Within DFT (PBEsol), Mn3O4 (Fdd2, orthorhombic) is found to have a unit cell volume (56 atoms) of 602.5 Å³. YZnGe (P63/mmc) was studied in DFT (r2SCAN), where its unit-cell volume equals 241.6 Å³ and its number of atoms in the cell equals 12. CuTe2I (P2_1/c, monoclinic) was studied in PBE+D3(BJ), where its unit cell volume equals 471.6 Å³, its number of formula units Z equals 4 and its volume per atom equals 29.48 Å³. MnCo6Sb (P-6m2, hexagonal) was studied in DFT (r2SCAN), where its unit cell volume (8 atoms) equals 98.16 Å³.